DFT results

formula	symmetry	functional	mean interband ε2 from 800 to 2500 nm
Mg4Ir	I4/m	DFT (r2SCAN)	30
eta2-CuAl	C2/m	DFT (r2SCAN)	20
Hf5Zr	P-62m	DFT (r2SCAN)	32
LaPtSb	P63mc	r²SCAN+rVV10	17
LiCaGa4	P-6m2	DFT (r2SCAN)	15
Sc2Ru5SiB2	P4/mbm	DFT (r2SCAN)	34
La2RhPtP2	P-6m2	DFT (r2SCAN)	27
CoNi2Rh	I4/mmm	DFT (r2SCAN)	41
BaMnGa2Ge	P4/mmm	DFT (r2SCAN)	19
Nb2Te	C2/m	DFT (r2SCAN)	41
ZrFePt2	P4/mmm	DFT (r2SCAN)	24
Mg2Rh5SiB2	P4/mbm	DFT (r2SCAN)	32